According to r²SCAN+rVV10, Cd6Sn5As12 (I-43m) has a total magnetic moment of 0.00 μB per formula unit.

According to vdW-DF-cx, Hf2Ti2Mn3Ir (Pmmm) (remark: another spin order may be lower) has a total magnetic moment of 1.05 μB/formula unit.

At the r²SCAN level, CeAu2Si2 (I4/mmm) (remark: other calculations of this phase find no net moment) shows a total spin moment of 1.00 μB per formula unit.

According to r²SCAN+U, CaBiFe2O6 (R3) has a total spin moment per formula unit of 0.96 μB.

According to r²SCAN, FeBeSi (Pnma) has a magnetic moment of 0.00 μB per formula unit.

According to r²SCAN, ScMnAl (Imma) has a magnetic moment per formula unit of 0.00 μB.

According to r²SCAN+U, FeTi3TaO10 (Fdd2) has a M_tot per f.u. of 0.00 μB.

According to r²SCAN+U, AgMgNiCl6 (C2/c) has a total spin moment per formula unit of 1.00 μB.

According to r²SCAN, RuTaO4 (Cmmm) (remark: the magnetic order is undecided) has a total spin moment per formula unit of 1.03 μB.

According to r²SCAN, Ce2Co5B2 (R-3m) has a total magnetic moment of 0.53 μB per formula unit.

According to r²SCAN, BaV2O5 (C2) has a M_tot per f.u. of 0.00 μB.

At the GGA-PBEsol level, UCo2 (Fd-3m) shows a net moment of 0.60 μB/formula unit.

At the r²SCAN level, LiCa2Cd2Tl (Cmcm) shows a total spin moment of 0.00 μB/formula unit.

According to r²SCAN0, Rb2TlYF6 (Fm-3m) has a total spin moment of 0.00 μB/formula unit.

At the r²SCAN level, GdFeON (Pca2_1) shows a magnetic moment per formula unit of 0.00 μB.

According to r²SCAN, CrH2 (I4/mmm) (remark: doubtful: it relaxed to a cell whose proportions differ from the given one's by over 8%) has a total magnetic moment per formula unit of 0.00 μB.

According to r²SCAN, Nb2OF8 (P2/c) has a magnetic moment of 0.00 μB/formula unit.

According to r²SCAN+U, LuCrO4 (I41/amd) has a total magnetic moment of 1.00 μB per formula unit.

According to r²SCAN, TiV4O12 (P2_13) has a total magnetic moment per formula unit of 0.00 μB.

At the r²SCAN level, Ca3Lu2Ge3O12 garnet shows a M_tot per f.u. of 0.00 μB.

At the r²SCANh level, CaVO2 (R-3m) shows a net moment of 0.00 μB/formula unit.

At the WC level, TiW3CN3 (P3m1) shows a total spin moment of 0.09 μB/formula unit.

At the r²SCAN level, Dy2ScNbO7 (Imma) (remark: 4f moments left out) shows a total magnetic moment of 0.00 μB per formula unit.

At the r²SCAN level, Sr2NiWO6 (I4/m) (remark: other calculations of this phase find no net moment) shows a total magnetic moment of 2.0 μB/formula unit.

At the r²SCAN level, Ca3SnH2 (Cmcm) shows a magnetic moment of 0.00 μB/formula unit.

According to r²SCANh, MnNBr (P-6m2) (remark: not the ground state) has a net moment per formula unit of 4.00 μB.

According to BLYP, La5Si3 (I4/mcm) has a total magnetic moment per formula unit of 0.00 μB.

At the r²SCAN level, PbCuF4 (I4/mcm) shows a magnetic moment of 0.00 μB/formula unit.

At the HSE level, SrF2 (Pnma) shows a magnetic moment of 0.00 μB per formula unit.

At the r²SCAN level, Rb2CdF4 (I4/mmm) shows a total magnetic moment per formula unit of 0.00 μB.

At the r²SCAN level, CuInSi4P4 (P1) shows a net magnetic moment of 0.00 μB per formula unit.

At the r²SCAN+U level, Li11Mn5SbO18 (C2) (remark: the magnetic order is undecided) shows a total magnetic moment per formula unit of 15.00 μB.